First-principles data

r²SCAN predicts that tetragonal U-Ni-In compound U2Ni2In in P4/mbm has a shear modulus of elasticity of 36.1 GPa, an elastic modulus of 96.9 GPa, a ν of 0.34, a ρ_calc of 11.9 g/cm³, a K of 103 GPa and an A^U of 1.0.

r²SCAN gives trigonal Fe-Co compound Fe2Co in P-3m1 a shear modulus of elasticity of 114 GPa, an elastic modulus of 287 GPa, a ν of 0.26, a ρ_calc of 8.27 g/cm³, a K of 198 GPa and an A^U of 0.39.

Measurements on Al3Ti (I4/mmm) find a shear modulus of 93 GPa (tI8, polycrystal, average of single-crystal constants) and a Young's modulus of 220 GPa (nanoindentation). r²SCAN gives D022 Al3Ti in I4/mmm a shear modulus of elasticity of 98 GPa and an elastic modulus of 228 GPa.

r²SCAN predicts that double perovskite Ba2O6SbY has a shear modulus of elasticity of 86.3 GPa, an elastic modulus of 216 GPa, a ν of 0.25, a ρ_calc of 6.44 g/cm³, a K of 144 GPa and an A^U of 0.11.

r²SCAN gives cubic Li-Cu compound LiCu3 in Pm-3m a shear modulus of elasticity of 38 GPa and an elastic modulus of 102 GPa.

r²SCAN gives tetragonal V-Cu-Ga compound VCuGa in I4mm a shear modulus of elasticity of 68.0 GPa, an elastic modulus of 175 GPa, a ν of 0.28, a ρ_calc of 7.67 g/cm³, a K of 134 GPa and an A^U of 1.2.

r²SCAN predicts that monoclinic ordered Zr0.5Ti0.5Pd in P21/m has a shear modulus of elasticity of 42.7 GPa, an elastic modulus of 117 GPa, a ν of 0.37, a ρ_calc of 8.59 g/cm³, a K of 142 GPa and an A^U of 2.0.

r²SCAN predicts that monoclinic S2Sc2Se in C2/m has a shear modulus of elasticity of 39 GPa and an elastic modulus of 97 GPa.